crystal  space group  system  method  result
tetragonal Mg2Rh5AlB2  P4/mbm  -  r2SCAN  unscreened free-electron (Drude) plasma energy 4.27 eV; minimum Drude plasma frequency over polarization directions 3.38 eV; solar absorptance at zero transmittance 43 %; visible light transmittance of a 10 nm film 31 %; average interband dielectric loss factor ε″ over the 800–2500 nm band 32
orthorhombic tin(II) oxide carbodiimide (Sn2O(CN2))  Pccn  oxygen-on-nitrogen antisite defect (O(N)), in equilibrium with the competing phases the host would decompose into  r2SCAN with HSE06 band edges  E_f(q = +1, E_F = E_VBM) 0.31 eV; E_f(q = -1, E_F = E_VBM) 3.12 eV